formula  space group  functional  absorption cross section per particle volume (C_abs/V) for a small sphere immersed in water, 400 to 700 nm [μm²/μm³]  absorption cross section per particle volume (C_abs/V) for a small sphere immersed in water, 700 to 1350 nm [μm²/μm³]
LaY2InN  P4/mmm, No. 123  r2SCAN meta-GGA  19  3.4
Y2PdAu3  Pmm2  r2SCAN meta-GGA  23  7.8
Ca2ScPd5Zn2  P4/mbm, No. 127  r2SCAN meta-GGA  29  4.5
Y6PtCu2  Immm  r2SCAN meta-GGA  22  5.2
La4ZnGeO  Cmcm, No. 63  r2SCAN meta-GGA  22  5.9
Rh8SnSb2  Immm  r2SCAN meta-GGA  13  2.8
Sm3Ir2Si2  Cmcm  r2SCAN meta-GGA  15  5.6
CeFe2P2  I4/mmm  r2SCAN meta-GGA  18  4.8
YScZn6  P4/mmm, No. 123  r2SCAN meta-GGA  11  6.9
Hf3N  R-3c, No. 167  r2SCAN meta-GGA  15  4.9
ScPdAgGa  F-43m  r2SCAN meta-GGA  22  5.5
MgWB4  P6/mmm, No. 191  r2SCAN meta-GGA  16  4.9
Y3Mg3Rh2Pt  P-62m, No. 189  r2SCAN meta-GGA  18  4.7
MoNi9Ge2  P4/mmm, No. 123  r2SCAN meta-GGA  12  2.6
Ca2PdP  P21/m  r2SCAN meta-GGA  17  4.6
W2IrPt  Pmm2, No. 25  r2SCAN meta-GGA  7.9  4.8
YNiAl  Pbcm  r2SCAN meta-GGA  19  6.0
Hf6PtAl2  P-62m, No. 189  r2SCAN meta-GGA  12  5.7
CoGaGe  F-43m, No. 216  r2SCAN meta-GGA  16  6.8
YPd2In2  P4/nmm  r2SCAN meta-GGA  24  4.9
Ta2CSe2  P-3m1, No. 164  r2SCAN+rVV10  15  6.1
Nb3AuC2  P6_3/mmc, No. 194  r2SCAN meta-GGA  15  4.1
YIr2CuB  P4/mmm, No. 123  r2SCAN meta-GGA  11  4.5
Hf3ZrN  Pm-3m, No. 221  r2SCAN meta-GGA  15  5.3